Computed values

Task: estimate the DFT (PBEsol) result for ThCuPO (P4/nmm).
Answer: volume of the conventional unit cell (8 atoms) 122.1 Å³